We ran r2SCAN+D3(BJ) on Sb<sub>2</sub>Se<sub>2</sub>Te (#160) and found that its unit cell volume (hexagonal axes) is 431.9 Å³, its number of atoms in the cell is 15 and its volume per atom is 28.79 Å³.

We ran PET-MAD-S 1.6 (machine-learned potential) on Y<sub>8</sub>P<sub>4</sub>TeSe<sub>3</sub> (#44) and found that its unit cell volume is 783.1 Å³ and its number of formula units Z is 2.

When YBi<sub>2</sub>SbTe<sub>6</sub> (#12) is calculated with r2SCAN+rVV10, the unit cell volume is 1383 Å³, the number of atoms in the cell is 40 and the volume per atom is 34.58 Å³.

We ran MACE-MPA-0 (machine-learned potential) on CoNi3Cu3 (I4mm) and found that its unit-cell volume is 159.4 Å³ and its number of formula units Z is 2.

We ran r2SCAN on silica (SiO<sub>2</sub>) (#14) and found that its volume of the unit cell (24 atoms) is 341.5 Å³ and its volume per atom is 14.23 Å³.

We ran HSE06 on SrCa3Au2P2 (Cm) and found that its unit cell volume is 460.1 Å³ and its number of formula units Z is 2.

We ran SevenNet-0 (machine-learned potential) on NaLi<sub>5</sub>S<sub>6</sub> (#155) and found that its volume of the conventional unit cell (hexagonal axes) is 630.2 Å³, its number of formula units Z is 3 and its volume per atom is 17.51 Å³.

We ran r2SCAN+rVV10 on K<sub>2</sub>HF (#123) and found that its unit cell volume (4 atoms) is 78.88 Å³ and its volume per atom is 19.72 Å³.

When WC-type zirconium monosulfide (#187) is calculated with rMS-RPBEl, the unit cell volume is 35.77 Å³, the number of formula units Z is 1 and the volume per atom is 17.88 Å³.

When ZrIr2Zn (Cmcm) is calculated with r2SCAN, the unit cell volume is 249.0 Å³ and the number of atoms in the cell is 16.

We ran r2SCAN on Fe2Co3Pt (P-1) and found that its unit-cell volume is 145.7 Å³ and its number of atoms in the cell is 12.

When Sc4ZrZn (P4/mmm) is calculated with HSE06, the volume of the unit cell (6 atoms) is 137.7 Å³ and the volume per atom is 22.94 Å³.